Calculated properties

formula	symmetry	functional	remark	result
Co<sub>3</sub>In<sub>2</sub>Sn<sub>2</sub>	Immm	r2SCAN	-	volume of the unit cell (14 atoms) 235.6 Å³; volume per atom 16.83 Å³
CuAl<sub>2</sub>AsSe<sub>2</sub>	I-4m2	r2SCAN+rVV10	-	unit cell volume 261.7 Å³; number of atoms in the cell 12
Nd<sub>2</sub>MgGe<sub>2</sub>	P4/mbm	r2SCAN	-	cell volume 244.7 Å³; number of atoms in the cell 10
MnNiGa	P6<sub>3</sub>/mmc	HSE06	doubtful	unit-cell volume (6 atoms) 80.92 Å³; volume per atom 13.49 Å³
Sr<sub>3</sub>ZrTi<sub>2</sub>O<sub>9</sub>	P4/mmm	rigid-ion Morse (force field)	-	volume of the conventional unit cell (Z = 1) 194.1 Å³
Ba<sub>2</sub>FeCu<sub>3</sub>Ga<sub>10</sub>	Cm	PET-OMat-S (machine-learned potential)	-	volume of the conventional unit cell 616.5 Å³; number of formula units Z 2; volume per atom 19.27 Å³
LiBaN	P4<sub>2</sub>/mmc	PET-OMat-S (machine-learned potential)	-	cell volume V 127.1 Å³; number of formula units Z 2
RbCuZrS<sub>3</sub>	Cmcm	HSE06	-	cell volume (24 atoms) 548.9 Å³
Rb<sub>4</sub>Li<sub>2</sub>BiSb	Amm2	HSEsol	-	unit cell volume 624.9 Å³; number of atoms in the cell 16
Pr<sub>3</sub>Ru<sub>3</sub>I	R-3m	r2SCAN	-	unit cell volume (hexagonal axes, 42 atoms) 1190 Å³
B3AlN3As	Pmm2	SCAN+rVV10	-	cell volume 79.44 Å³; number of formula units Z 1; volume per atom 9.930 Å³
In	I4/mmm	PBEsol	-	volume of the conventional unit cell (2 atoms) 51.16 Å³
Mg<sub>3</sub>As<sub>2</sub>P<sub>4</sub>	P-43m	PET-MAD-S 1.6 (machine-learned potential)	-	unit cell volume 198.1 Å³; number of formula units Z 1
Co<sub>3</sub>Ni<sub>2</sub>Cu	P-3m1	r2SCAN+rVV10	-	unit cell volume 63.96 Å³; number of formula units Z 1
NiTiSiO5	Pnnm	r2SCAN+U	-	unit-cell volume 386.6 Å³; number of formula units Z 4
half-Heusler DyPdBi	-	r2SCAN	-	unit cell volume (Z = 4) 296.9 Å³